Simulation summary

| Crystal | Symmetry | Theory | Result |
|---|---|---|---|
| WCrNiIr | Pmmm | r²SCAN | W-site Vzz 6.91 ×10²¹ V/m²; Cr-site Vzz -2.92 ×10²¹ V/m²; EFG asymmetry parameter η at the Cr site 0.05; Cr NQCC (absolute value) 10.6 MHz; highest nuclear quadrupole resonance frequency of chromium 5.30 MHz |
| ScMg4Cu5 | P4/mmm | r²SCAN | real part of the relative permittivity at 633 nm -14; optical dielectric constant (imaginary part, 633 nm) 13 |